MgPt<sub>2</sub>AlGa (space group Fmm2)
functional: PBEsol
unit cell volume (80 atoms): 1322 Å³